Cr₂MoAu₁₂ (I4/m) / DFT-PBEsol (remark: another spin order may be lower) / net moment 7.85 μB/formula unit
FeCoNiAl (P4mm) / DFT-PBEsol (remark: another spin order may be lower) / net moment 4.37 μB/formula unit
Ca₃Pt₄Al₇ (Immm) / DFT-r2SCAN / net moment 0.00 μB/formula unit
Ba₂CrOsO₆ (P3̄m1) / r2SCAN+U / net moment 0.00 μB/formula unit
Cs₂BaMnBr₆ (P3̄m1) / MGGAC (remark: another spin order may be lower) / net moment 5.00 μB/formula unit
HfZrVTeSe₅ (P1) / r2SCAN+D3(BJ) (remark: another spin order may be lower) / net moment 1.20 μB/formula unit
Ni₆Pt₂₄TlPb (P4/mmm) / DFT-r2SCAN (remark: the magnetic order is undecided) / net moment 11.06 μB/formula unit
NiAl2S4 (C2/m) / DFT-r2SCAN / net moment 0.00 μB/formula unit